Calculated properties

formula & space group & method & result \\
\hline
PbMg26Se27 & Fm-3m & r2SCANh & cell volume V (Z = 4) 4486 Å³; volume per atom 20.77 Å³ \\
orthorhombic KCuHfSe$_{3}$ & Cmcm & DFT (PBE) & cell volume V (24 atoms) 593.3 Å³; volume per atom 24.72 Å³ \\
hexagonal Ca$_{2}$PdCuP$_{2}$ & P$\bar{6}$m2 & HSE06 hybrid DFT & cell volume V 116.0 Å³; number of atoms in the cell 6 \\
orthorhombic Sc$_{4}$Ni$_{2}$Rh$_{2}$SnTe$_{3}$ & Cmm2 & r2SCAN+rVV10 & cell volume V 470.6 Å³; number of atoms in the cell 24; volume per atom 19.61 Å³ \\
cubic GdCu$_{4}$Ag & F$\bar{4}$3m & r2SCAN meta-GGA & cell volume V 360.0 Å³; number of formula units Z 4; volume per atom 15.00 Å³ \\
tetragonal TlAlS$_{2}$ & I4/mcm & DFT (PBEsol) & cell volume V (16 atoms) 381.9 Å³; volume per atom 23.87 Å³ \\
hexagonal Mn$_{3}$Co & P6$_{3}$/mmc & PET-OMat-S (machine-learned potential) & cell volume V 84.78 Å³; number of atoms in the cell 8; volume per atom 10.60 Å³ \\
monoclinic Sc$_{5}$AsSe$_{5}$ & C2/m & DFT (PBEsol) & cell volume V 463.7 Å³; number of formula units Z 2; volume per atom 21.08 Å³ \\